r2SCAN, quasi-harmonic to first order, at constant pressure, with the electrons' part, if any run on AlSbO4 (Cmmm, no. 65) finished: C_p(300 K) from r2SCAN = 102.6 J/(mol K)
r2SCAN, quasi-harmonic to first order, at constant pressure, with the electrons' part, if any run on Hf4GeSi3 (P2_1/m, no. 11) finished: C_p(300 K) from r2SCAN = 183.2 J/(mol K)
r2SCAN, quasi-harmonic to first order, at constant pressure, with the electrons' part, if any run on Er2SiO4Se (Pbcm, no. 57) finished: C_p(300 K) from r2SCAN = 152.0 J/(mol K)
r2SCAN, quasi-harmonic to first order, at constant pressure, with the electrons' part, if any run on Cu-Ag compound Cu3Ag (P4/nmm, no. 129) finished: C_p(300 K) from r2SCAN = 99.2 J/(mol K)
r2SCAN, quasi-harmonic to first order, at constant pressure, with the electrons' part, if any run on magnesium manganese sulfide MgMn4S5 (I4/mmm, no. 139) finished: C_p(300 K) from r2SCAN = 238 J/(mol K)
r2SCAN, quasi-harmonic to first order, at constant pressure, with the electrons' part, if any run on Sc-W-Mo compound ScWMo2 (P4/nmm, no. 129) finished: C_p(300 K) from r2SCAN = 94.8 J/(mol K)
r2SCAN, quasi-harmonic to first order, at constant pressure, with the electrons' part, if any run on Ni2ZnSi2 (P-3m1) finished: C_p(300 K) from r2SCAN = 114.5 J/(mol K)
r2SCAN, quasi-harmonic to first order, at constant pressure, with the electrons' part, if any run on CaCu5-type ThNi5 finished: C_p(300 K) from r2SCAN = 145.8 J/(mol K)
r2SCAN, quasi-harmonic to first order, at constant pressure, with the electrons' part, if any run on monoclinic Ga2O3 finished: C_p(300 K) from r2SCAN = 92.5 J/(mol K) [experiment: heat capacity = 92.05 J/(mol K) (β, 300.79 K, corrected for impurities)]
r2SCAN, quasi-harmonic to first order, at constant pressure, with the electrons' part, if any run on barium scandium technetium oxide Ba4Sc3TcO12 (Im-3m, no. 229) finished: C_p(300 K) from r2SCAN = 414 J/(mol K)
r2SCAN, quasi-harmonic to first order, at constant pressure, with the electrons' part, if any run on CaNdAl3O7 (Cmm2) finished: C_p(300 K) from r2SCAN = 214 J/(mol K)
r2SCAN, quasi-harmonic to first order, at constant pressure, with the electrons' part, if any run on ZrSnO4 (Pmmm) finished: C_p(300 K) from r2SCAN = 114.0 J/(mol K)
r2SCAN, quasi-harmonic to first order, at constant pressure, with the electrons' part, if any run on rock-salt TaC (Fm-3m) finished: C_p(300 K) from r2SCAN = 38.0 J/(mol K) [experiment: heat capacity = 36.6 J/(mol K) (cubic)]
r2SCAN, quasi-harmonic to first order, at constant pressure, with the electrons' part, if any run on gallium aluminum nitride Ga3AlN4 (Pm, no. 6) finished: C_p(300 K) from r2SCAN = 136.0 J/(mol K)
r2SCAN+rVV10, quasi-harmonic to first order, at constant pressure, with the electrons' part, if any run on K-Na-Bi compound K3Na3Bi2 (P-4m2, no. 115) finished: C_p(300 K) from r2SCAN = 206.4 J/(mol K)
r2SCAN, quasi-harmonic to first order, at constant pressure, with the electrons' part, if any run on Ti2Pt (Fd-3m) finished: C_p(300 K) from r2SCAN = 72.9 J/(mol K)
r2SCAN, quasi-harmonic to first order, at constant pressure, with the electrons' part, if any run on Hf2Si (I4/mcm) finished: C_p(300 K) from r2SCAN = 70.2 J/(mol K)
r2SCAN, quasi-harmonic to first order, at constant pressure, with the electrons' part, if any run on CoPt3O6 (Cmmm) finished: C_p(300 K) from r2SCAN = 184 J/(mol K)
r2SCAN, quasi-harmonic to first order, at constant pressure, with the electrons' part, if any run on U-Mn compound UMn (I2_13, no. 199) finished: C_p(300 K) from r2SCAN = 51.2 J/(mol K)
r2SCAN, quasi-harmonic to first order, at constant pressure, with the electrons' part, if any run on barium nickel tungsten oxide Ba2NiWO6 (Fm-3m, no. 225) finished: C_p(300 K) from r2SCAN = 205 J/(mol K)
r2SCAN+rVV10, quasi-harmonic to first order, at constant pressure, with the electrons' part, if any run on Nb3SeS3 (P6_3/m, no. 176) finished: C_p(300 K) from r2SCAN = 158.9 J/(mol K)
r2SCAN, quasi-harmonic to first order, at constant pressure, with the electrons' part, if any run on Li4Sr3Ge2N6 (C2/m) finished: C_p(300 K) from r2SCAN = 296 J/(mol K)
r2SCAN, quasi-harmonic to first order, at constant pressure, with the electrons' part, if any run on cristobalite-type BAsO4 (I-4) finished: C_p(300 K) from r2SCAN = 87.6 J/(mol K)
r2SCAN, quasi-harmonic to first order, at constant pressure, with the electrons' part, if any run on scheelite HfGeO4 finished: C_p(300 K) from r2SCAN = 108.0 J/(mol K)
r2SCAN, quasi-harmonic to first order, at constant pressure, with the electrons' part, if any run on tantalum nitride Ta5N6 (P6_322, no. 182) finished: C_p(300 K) from r2SCAN = 207 J/(mol K)
r2SCAN, quasi-harmonic to first order, at constant pressure, with the electrons' part, if any run on strontium zinc oxide SrZn2O3 (Immm, no. 71) finished: C_p(300 K) from r2SCAN = 130.8 J/(mol K)
r2SCAN, quasi-harmonic to first order, at constant pressure, with the electrons' part, if any run on B20 OsSi finished: C_p(300 K) from r2SCAN = 43.2 J/(mol K)
r2SCAN, quasi-harmonic to first order, at constant pressure, with the electrons' part, if any run on rhodium arsenide RhAs2 (P2_1/c, no. 14) finished: C_p(300 K) from r2SCAN = 69.6 J/(mol K)
r2SCAN, quasi-harmonic to first order, at constant pressure, with the electrons' part, if any run on barium rhodium phosphide BaRh5P2 (Immm, no. 71) finished: C_p(300 K) from r2SCAN = 191.2 J/(mol K)
r2SCAN+rVV10, quasi-harmonic to first order, at constant pressure, with the electrons' part, if any run on niobium rhodium germanide NbRhGe (F-43m, no. 216) finished: C_p(300 K) from r2SCAN = 69.9 J/(mol K)
r2SCAN, quasi-harmonic to first order, at constant pressure, with the electrons' part, if any run on Mn-Pd compound MnPd4 (I4/m, no. 87) finished: C_p(300 K) from r2SCAN = 125.5 J/(mol K)
r2SCAN, quasi-harmonic to first order, at constant pressure, with the electrons' part, if any run on MgBeSi2As4 (I-4, no. 82) finished: C_p(300 K) from r2SCAN = 172.8 J/(mol K)